DFT results

Calculations on tetrahedrite Cu$_{12}$Sb$_4$S$_{13}$ with SCAN yield a magnetization M of 0.07 μ_B/atom.
Calculations on MnSbO$_2$I (P2$_1$/m) with GGA-PBEsol (remark: not the ground state) yield a magnetization M of 1.00 μ_B/atom.